{"compound": "ordered Ba0.25Ca0.75O", "space_group": "#65", "method": "HSE06", "calculated direct band gap [eV]": 4.383}
{"compound": "2H-vanadium diselenide", "space_group": "#194", "system": "neutral selenium self-interstitial, 24-site supercell", "method": "N12", "total spin magnetic moment of the cell [Bohr magnetons]": 0.009, "maximum spin magnetic moment on a single atom [Bohr magnetons]": 0.001}
{"compound": "(01-13) LiGdZn2Ge2 surface", "space_group": "#164", "method": "r2SCAN", "vacuum work function [eV]": 4.03}
{"compound": "YNi6Zn6", "space_group": "#71", "method": "r2SCAN", "44 component of the elastic stiffness tensor in Voigt notation [GPa]": 36.3, "55 component of the elastic stiffness tensor in Voigt notation [GPa]": 56.5, "66 component of the elastic stiffness tensor in Voigt notation [GPa]": 41.4}
{"compound": "BaTaVO6", "space_group": "#143", "method": "r2SCAN", "principal component of the electric field gradient at the barium site [×10²¹ V/m²]": -7.12, "EFG asymmetry parameter η at the Ba site": 0.00, "magnitude of the Ba quadrupole coupling constant [MHz]": 40.6, "frequency of the uppermost Ba NQR line [MHz]": 20.3, "principal component of the electric field gradient at the tantalum site [×10²¹ V/m²]": 12.6, "EFG asymmetry parameter η at the Ta site": 0.00}
{"compound": "ZrPtAu", "space_group": "#63", "method": "r2SCAN", "11 component of the elastic stiffness tensor in Voigt notation [GPa]": 315, "12 component of the elastic stiffness tensor in Voigt notation [GPa]": 130, "13 component of the elastic stiffness tensor in Voigt notation [GPa]": 86.9, "22 component of the elastic stiffness tensor in Voigt notation [GPa]": 318, "23 component of the elastic stiffness tensor in Voigt notation [GPa]": 124, "33 component of the elastic stiffness tensor in Voigt notation [GPa]": 317}
{"compound": "YPu5P6", "space_group": "C2/m", "method": "r2SCAN", "atomic volume [Å3/atom]": 23.4}
{"compound": "amorphous Si77Ti23 oxide", "method": "r2SCAN+rVV10", "remark": "a learned potential made the glass", "isochoric specific heat capacity from harmonic phonons at 100 K [J/g·K]": 0.263, "isochoric specific heat capacity from harmonic phonons at 150 K [J/g·K]": 0.408, "isochoric specific heat capacity from harmonic phonons at 200 K [J/g·K]": 0.529, "isochoric specific heat capacity from harmonic phonons at 250 K [J/g·K]": 0.630, "isochoric specific heat capacity from harmonic phonons at room temperature [J/g·K]": 0.714, "isochoric specific heat capacity from harmonic phonons at 400 K [J/g·K]": 0.840}